Simulation summary

Pnnm NiSb2 (110)/F-43m ZnSe (110) interface
functional: r2SCAN+rVV10
minimum interfacial distance: 2.39 Å
dipole-induced potential shift at the interface: 0.06 eV